Simulation summary

crystal  symmetry  system  theory  remark  result  measured
hexagonal close-packed Lu(0001) with a CsCl-type TiTc(110) overlayer  -  -  r2SCAN+rVV10  -  interfacial work of separation 3.69 J/m2; shortest distance across the interface 2.81 Å; contact potential difference Φ(TiTc) − Φ(Lu) 1.05 eV  -
tetragonal Mo₁₀Si₅P  I422, No. 97  -  DFT-r2SCAN  -  orbital-resolved DOS at EF for Mo 4d (eV⁻¹ per Mo atom) 0.91; orbital-resolved DOS at EF for Si 3p (eV⁻¹ per Si atom) 0.086; orbital-resolved DOS at EF for P 3p (eV⁻¹ per P atom) 0.093  -
Y3TaO7  P-1  -  DFT-r2SCAN  -  theoretical minimum direct band gap with spin-orbit coupling 4.09 eV  -
tetragonal LaY₂Pd  P4/mmm, No. 123  -  DFT-r2SCAN  -  σ_abs/V for a small spherical nanoparticle in water at λ = 400–700 nm 21 μm²/μm³; σ_abs/V for a small spherical nanoparticle in water at λ = 700–1350 nm 4.8 μm²/μm³  -
triclinic MoN₂F₄  P1̄, No. 2  -  r2SCAN+U+rVV10  -  rigidity modulus 9.2 GPa; E 23.6 GPa; Poisson coefficient 0.28; crystallographic density Dx 3.03 g/cc; K 11.4 GPa; elastic anisotropy index Aᵁ 13  -
orthorhombic LaOS(111) with an orthorhombic TiSi(001) overlayer  -  -  r2SCAN+rVV10  -  shortest distance across the interface 1.78 Å; interface dipole barrier 1.00 eV  -
ZrTiSi  P4/nmm  (100) surface, 5.6 Å film  WC  -  work function Φ 3.27 eV  -
orthorhombic ordered Sr₀.₂₅Ca₀.₇₅TiO₃  Amm2, No. 38  -  DFT (LDA)  doubtful: it includes the strain energy of another functional's geometry  ΔEf -3.57 eV atom⁻¹  -
CuAl5S8  F-43m  -  DFT-r2SCAN  -  average on-site harmonic force constant for copper 79 N/m; average on-site harmonic force constant for aluminum 154 N/m; average on-site harmonic force constant for sulfur 164 N/m  -
trigonal KSrCrBr₆  P3̄1c, No. 163  -  DFT-HSE06  -  theoretical bandgap 3.25 eV  -
trigonal TmAgTe₂  P3̄m1, No. 164  -  r2SCAN+rVV10  4f levels left out  energy above the hull (EAH) 5 meV/atom; crystallographic density Dx 7.99 g/cc; ΔHf (incl. SOC) -1.033 eV atom⁻¹  TmAgTe2 (trigonal, CuScS2 type, P3m1): density = 7.93 g/cm³ (X-ray)
tetragonal Ni₂AgAl₃  P4/mmm, No. 123  -  DFT-r2SCAN  -  rigidity modulus 60.6 GPa; E 159 GPa; Poisson coefficient 0.31; crystallographic density Dx 6.42 g/cc; K 142 GPa; elastic anisotropy index Aᵁ 2.0  -
orthorhombic NaLaCdTe₃  Cmcm, No. 63  -  r2SCAN+rVV10  -  Vzz at the Na nucleus 0.31 ×10²¹ V/m²; quadrupole asymmetry parameter for sodium 0.86; absolute value of the nuclear quadrupole coupling constant of sodium 0.776 MHz; highest pure quadrupole resonance frequency of sodium 0.433 MHz; Vzz at the La nucleus 6.99 ×10²¹ V/m²; quadrupole asymmetry parameter for lanthanum 0.05  -
rhombohedral GaAl₄N₂As₃  R3m, No. 160  ε_biax = +1.5% in the (0001) plane, all other strains zero  DFT-r2SCAN  -  electronic density of states near the Fermi level (within about 0.2 eV) 0.037 states/eV per atom; ΔE vs. the undeformed cell 5.292 meV/atom; direction-averaged in-plane stress σip (positive for tension) 3.139 GPa  -
PbSb2O6-type strontium metaantimonate  -  mobile holes (h⁺)  r2SCAN + spin-orbit coupling  The holes are so heavy that they may hop rather than move in bands, which the calculation assumes  maximum PF/τ at 300 K 17 ×10¹⁰ W/(m K² s); maximum PF/τ at 600 K 22 ×10¹⁰ W/(m K² s); maximum PF/τ at 900 K 23 ×10¹⁰ W/(m K² s)  -
orthorhombic Ba₄LuSbO₈  Cmmm, No. 65  -  DFT-r2SCAN  -  electron effective mass m* 0.57 mₑ  -
tetragonal CaCuIn₆  P4/mmm, No. 123  -  DFT-r2SCAN  -  plasma energy ħω_p 4.87 eV; vF,rms 8.63 ×10⁵ m/s; ρλ 19.4 ×10⁻¹⁶ Ω m²; min. plasma freq. 4.48 eV; maximum plasma energy ħω_p 5.06 eV; product of resistivity and electron mean free path along the most favourable axis 18.8 ×10⁻¹⁶ Ω m²  -
rhombohedral AuSn  R3̄m, No. 166  -  DFT-HSE06  -  theoretical bandgap 0.00 eV  AuSn (B8_1, P63/mmc): band gap = 0 eV (a metal, no gap)
RbMgCl3  P63/mmc  (10-12) surface, ending in half a plane of Cl over Mg  r2SCAN+rVV10  -  tensile surface stress τ averaged over in-plane directions 0.2 N/m  -
tetragonal MgRu₂B₂  P4/mbm, No. 127  -  DFT-r2SCAN  -  reflectance dip wavelength 420 nm; dip reflectivity R_dip 33 %  -
Sc4Zn3In  R-3m  -  DFT-r2SCAN  -  volume per atom 19.5 Å^3/atom  -
Pd2ZrGa  Fm-3m  -  OFR2  -  ΔEf -0.73 eV atom⁻¹  -
hexagonal Zr₆CoAl₂  P6̄2m, No. 189  -  DFT-r2SCAN  -  crystallographic density Dx 6.04 g/cc; energy relative to competing phases 10 meV/atom; cohesive energy (E_coh) 5.44 eV atom⁻¹; total density of states (TDOS) at EF 0.99 per eV per atom  density = 6.08 g/cm³ (β1-K2UF6 type, X-ray density, X-ray powder diffraction)
trigonal Ca₂YSe₃  P3̄m1, No. 164  fixed Ca₂YS₃ cell  MACE-MPA-0 (machine-learned potential)  -  elastic tensor component C44 72.62 GPa; Poisson's ratio (Voigt–Reuss–Hill average) 0.281; aggregate compressional wave velocity VP 5.589 km s⁻¹; polycrystalline shear wave velocity 3.086 km s⁻¹; Debye temperature from elastic constants 362.8 K  -
Pd6Cu5Bi  Cmmm  -  DFT-r2SCAN  -  average QTAIM charge of Pd -0.29 e; average QTAIM charge of Cu 0.22 e; average QTAIM charge of Bi 0.61 e  -
cubic WSi  P2₁3, No. 198  +3% [111] uniaxial strain  DFT-r2SCAN  -  length of lattice vector a 4.888 Å; crystallographic density Dx 12.06 g/cc; mean nearest-neighbor separation 2.444 Å; shortest Si nearest-neighbour distance 2.429 Å; d_max from Si to its first coordination shell 3.087 Å; ⟨ε⊥⟩ -0.732 %  -
2H-LiNbS₂  -  -  DFT-r2SCAN  -  electron effective mass m* 0.62 mₑ  -
MnCoAl  P4/nmm  -  optB88-vdW+SOC  -  magnetic moment per atom 0.50 μB per atom  -
CaAg2MgF6  P21/c  electrons  r2SCAN + spin-orbit coupling  -  thermoelectric power (TEP) at 300 K with doping of 1e+18 per cubic centimetre -409 μV K⁻¹; thermoelectric power (TEP) at 300 K with doping of 1e+19 per cubic centimetre -218 μV K⁻¹; thermoelectric power (TEP) at 300 K with doping of 1e+20 per cubic centimetre -71 μV K⁻¹  -
trigonal MnFeGe  P3̄m1, No. 164  (101̄1) facet, top layer Mn, then Ge and, on the other side, top layer Ge, then Fe  DFT-r2SCAN  -  averaged surface energy E_surf 1.59 J/m2; directionally averaged mean tensile surface stress f 1.3 N/m  -
orthorhombic Sc₂Cu₃Ga₄  Cmce, No. 64  -  DFT-r2SCAN  -  volume per atom 15.5 Å^3/atom  -
orthorhombic Y₃Mg₂Au₄  Amm2, No. 38  -  DFT-r2SCAN  -  C11 105 GPa; C12 73.8 GPa; C13 80.1 GPa; C22 124 GPa; C23 59.8 GPa; C33 113 GPa  -